Simulation summary

| crystal | space group | case | theory | result |
|---|---|---|---|---|
| FeMn$_{3}$Nb$_{4}$ | Pmmm | neutral interstitial H (H$_\text{i}$), 32-site supercell | PBEsol | electronic DOS in a window of about ±0.4 eV centered on the Fermi energy 0.705 states/eV per atom; electron spin polarization in an energy window around E$_{F}$ 18.87 %; net spin magnetisation per cell 3.389 Bohr magnetons; largest local magnetic moment (spin contribution) 0.961 Bohr magnetons |
| Ag2InGaS4 | I-4 | (101) surface, ending in S over Ga, from the bulk band edges | HSE06 | valence band maximum below the vacuum level 6.55 eV |